Simulation summary

When Sr2InMoO6 (space group P21/c) is calculated with r2SCAN+U, the cell volume V is 265.6 Å³ and the number of formula units Z is 2.
We ran MACE-MPA-0 (machine-learned potential) on alpha-CsReO4 (space group I41/amd) and found that its cell volume V (Z = 4) is 577.6 Å³.
When Ni7Co (space group R-3m) is calculated with SevenNet-0 (machine-learned potential), the cell volume V (hexagonal axes) is 262.6 Å³ and the number of atoms in the cell is 24.
We ran r2SCAN+rVV10 on AgBaLiS₂ (space group #119) and found that its cell volume V is 213.0 Å³, its number of formula units Z is 2 and its volume per atom is 21.30 Å³.
We ran HSEsol on Cs2SbICl5 (space group P4/mmm) and found that its cell volume V (18 atoms) is 616.7 Å³.
We ran r2SCAN on wurtzite cadmium telluride (space group #186) and found that its cell volume V (4 atoms) is 141.1 Å³.
When V2CGa (space group R-3m) is calculated with r2SCAN+SOC, the cell volume V (hexagonal axes, Z = 3) is 142.8 Å³.
We ran r2SCAN on CuNi₅ (space group #123) and found that its cell volume V is 63.90 Å³ and its number of atoms in the cell is 6.
When N₃NaZr₂ (space group #194) is calculated with r2SCAN, the cell volume V is 156.0 Å³, the number of atoms in the cell is 12 and the volume per atom is 13.00 Å³.
When Co₂SbZn (space group #164) is calculated with r2SCAN, the cell volume V is 139.1 Å³, the number of atoms in the cell is 8 and the volume per atom is 17.39 Å³.
When Hg₄PbS₃Se₂ (space group #44) is calculated with r2SCAN+rVV10, the cell volume V is 573.0 Å³ and the number of atoms in the cell is 20.
We ran r2SCAN on Ag₂Si₂Sr (space group #139) and found that its cell volume V is 202.1 Å³, its number of atoms in the cell is 10 and its volume per atom is 20.21 Å³.
When Ba₄Bi₅Sn₂ (space group #139) is calculated with r2SCAN, the cell volume V (Z = 2) is 890.1 Å³.
We ran PBEsol on MgScTi4Ni6 (space group I4/mmm) and found that its cell volume V is 329.7 Å³, its number of formula units Z is 2 and its volume per atom is 13.74 Å³.
We ran SevenNet-0 (machine-learned potential) on NdP₂Ru₂ (space group #139) (remark: not the ground state) and found that its cell volume V (10 atoms) is 167.2 Å³.
We ran PBE on lithium perrhenate (space group #216) and found that its cell volume V (24 atoms) is 619.9 Å³.
When PdSnTe₄ (space group #10) is calculated with r2SCAN+rVV10, the cell volume V (6 atoms) is 164.3 Å³.
We ran PET-OMAD-S (machine-learned potential) on As₄Hg₂SiSn (space group #39) and found that its cell volume V is 835.8 Å³ and its number of formula units Z is 4.
When NbO₅Ta (space group #8) is calculated with SevenNet-0 (machine-learned potential), the cell volume V is 201.7 Å³ and the number of formula units Z is 2.
When AlHgInS₄ (space group #82) is calculated with r2SCAN, the cell volume V is 339.1 Å³ and the number of formula units Z is 2.
We ran r2SCAN on GeMgRh (space group #129) and found that its cell volume V is 101.6 Å³, its number of formula units Z is 2 and its volume per atom is 16.94 Å³.
When Re3BeAlSi4 (space group I4mm) is calculated with HSE06, the cell volume V (18 atoms) is 227.0 Å³.
When cotunnite (lead(II) chloride) is calculated with r2SCAN+rVV10, the cell volume V is 309.5 Å³, the number of formula units Z is 4 and the volume per atom is 25.79 Å³.
When AlMn₃ (space group #139) is calculated with PBEsol, the cell volume V is 95.86 Å³, the number of formula units Z is 2 and the volume per atom is 11.98 Å³.